Compound  Symmetry  Method  Result
hexagonal Ge2LuMn6Sn4  #191  DFT (PBE)  cell volume 213.6 Å³; number of formula units Z 1
monoclinic CoNiSe4  #10  DFT (r2SCAN)  volume of the unit cell (Z = 1) 108.2 Å³